Calculated properties

When Fe2Se3 (R-3c) is calculated with SevenNet-0 (machine-learned potential), the conventional cell volume (hexagonal axes) is 508.4 Å³ and the number of atoms in the cell is 30.
When Sc3AlN4 (P4/mmm) is calculated with r²SCAN, the conventional cell volume is 86.32 Å³ and the number of atoms in the cell is 8.
We ran r²SCAN on Zn2AuGaTe4 (I-42m) and found that its conventional cell volume is 467.8 Å³ and its number of formula units Z is 2.
When Ge2Si5 (R3m) is calculated with PET-OMAD-S (machine-learned potential), the conventional cell volume (hexagonal axes) is 869.4 Å³ and the number of atoms in the cell is 42.
When Hf3ZrCN3 (Pmmm) is calculated with GGA-PBEsol, the conventional cell volume is 93.74 Å³ and the number of atoms in the cell is 8.
When TiSiO4 (F-43m) is calculated with r²SCAN, the conventional cell volume is 491.0 Å³ and the number of formula units Z is 4.
When Pd5Ag2Te (I4mm) is calculated with r²SCAN, the conventional cell volume is 265.1 Å³, the number of formula units Z is 2 and the volume per atom is 16.57 Å³.
When Rb4(O2)3 (Fdd2) is calculated with r²SCAN, the conventional cell volume is 1598 Å³ and the number of formula units Z is 8.
When Lu3O4Br (P4/mmm) is calculated with optB86b-vdW, the conventional cell volume is 129.3 Å³ and the number of atoms in the cell is 8.
When BaAg2As2 (P4/mmm) is calculated with PET-MAD-S 1.6 (machine-learned potential), the conventional cell volume is 118.6 Å³ and the number of atoms in the cell is 5.
When KNb13Bi2 (P4/nmm) is calculated with r²SCAN+rVV10, the conventional cell volume is 723.5 Å³, the number of formula units Z is 2 and the volume per atom is 22.61 Å³.
We ran r²SCAN on CaFeO(BO3) (Cm) and found that its conventional cell volume is 310.0 Å³, its number of atoms in the cell is 28 and its volume per atom is 11.07 Å³.